First-principles data

formula; space group; functional; TCR at 300 K [% per K]; resistivity ρ at T = 77 K [uOhm cm]; resistivity of a 8 nm nanowire along the most favorable of the three axes at 300 K [uOhm cm]; current-weighted average electron MFP ⟨ℓ⟩ at 300 K [nm]; transport relaxation time τ_tr (Drude model, 300 K) [fs]; electronic part of the thermal conductivity at 300 K derived from the electrical resistivity via the W–F law [W m⁻¹ K⁻¹]
ZrTi7N8; Fm-3m; r2SCAN; 0.43; 1.7; 25; 3.4; 4.6; 36
Sc4AsTe3; Cmmm; PBEsol + SOC; 0.36; 6.6; 54; 5.6; 12; 18
Ni3In2S2; R-3m; r2SCAN; 0.38; 3.8; 40; 8.9; 18; 29
Hf2Zn; I4/mmm; PBEsol + SOC; 0.35; 6.2; 39; 4.1; 8.5; 22
ScCu2Si2; I4/mmm; r2SCAN; 0.39; 1.1; 34; 20; 24; 75
Pd4Au3In; I4/mmm; r2SCAN; 0.35; 0.96; 32; 46; 50; 150
alpha-TiCr2; -; r2SCAN; 0.41; 1.1; 31; 11; 20; 52
Sb2AsTe; R-3m; PBEsol + SOC; 0.34; 4.1; 29; 4.3; 3.2; 39
La2Au3GaAl4; P-4m2; PBEsol + SOC; 0.36; 4.4; 32; 7.0; 11; 31
Ti3Mn2Ag; P4/mmm; r2SCAN; 0.38; 3.9; 45; 6.0; 14; 25
Sr2PdAu3Al4; P-4m2; PBEsol + SOC; 0.35; 5.9; 36; 5.3; 8.4; 24
Chevrel-phase Mo3S4; -; r2SCAN; 0.36; 83; 550; 0.90; 3.5; 1.4
Au2HfIn; Fm-3m; r2SCAN; 0.34; 4.4; 32; 7.6; 7.9; 39
SrRh2B2; Fddd; r2SCAN; 0.43; 3.9; 50; 12; 24; 20